Computed values

Q: What does r²SCAN give for L-FMg2N?
A: The mass-specific heat capacity at 300 K is 0.967 J g⁻¹ K⁻¹.

Q: What does r²SCAN give for Ir2Ti [Cmmm]?
A: The dip position in the reflection spectrum is 720 nm and the dip reflectance is 54 %.

Task: estimate the r²SCAN result for AgLaSc2 [P4/mmm].
Answer: dip position in the reflection spectrum 650 nm and dip reflectance 55 %

Q: What does r²SCAN give for Pd2PtAg [Cmmm]?
A: The electron–phonon coupling constant λ is 0.28, the relative contribution of the three lowest phonon branches to λ is 50 %, the critical temperature for superconductivity is 0.00 K, the Tc (anisotropic) is 0.00 K, the phonon-enhanced Sommerfeld coefficient is 12 mJ/(K² mol of formula units) and the DOS at EF summed over both spin channels is 1.02 per eV per atom.

Q: What does MACE-MPA-0 (machine-learned potential) give for AlCo4IrTi2 [P4/mmm]?
A: The bulk modulus B0 is 211 GPa.

Task: estimate the HSE06 result for C4Ca2FeMgO12 [P-1].
Answer: theoretical VBM–CBM gap 3.9 eV

Task: estimate the r²SCAN result for Cu(O2)(SeO3) [P21/c].
Answer: E_hull 81 meV per atom, cohesive energy 3.46 eV per atom and theoretical density 4.06 g/cm³

Q: What does r²SCAN give for L12 Pd3Sc [Pm-3m]?
A: The average phonon frequency of the Sc atoms is 184 cm⁻¹ and the average phonon frequency of the Pd atoms is 132 cm⁻¹.

Task: estimate the r2SCAN+rVV10 result for Bi2PbS4 [Pnma].
Answer: bulk modulus B0 34 GPa
In experiments on it, the bulk modulus is 43.9 GPa (galenobismutite, single crystal, single-crystal X-ray diffraction).

Q: What does r²SCAN give for HfMnRbS3 [Cmcm]?
A: The distance between the nearest manganese and sulfur atoms is 2.32 angstrom, the distance between the nearest hafnium and sulfur atoms is 2.61 angstrom and the distance between the nearest rubidium and sulfur atoms is 3.32 angstrom.

Q: What does r2SCAN+rVV10 give for melt-quenched amorphous GaSbSe (atomic ratio Ga:Sb:Se = 24:18:58) (remark: a learned potential made the glass; this method failed its lab check; its conductivities tend to be low)?
A: The 600 K thermal conductivity by the Allen-Feldman (AF) method is 0.188 W m-1 K-1.

Task: estimate the HSE06 result for Heusler Co2FeSn [Fm-3m] (remark: without LO-TO splitting).
Answer: highest phonon wavenumber at q = 0 (without LO–TO splitting) 227 cm⁻¹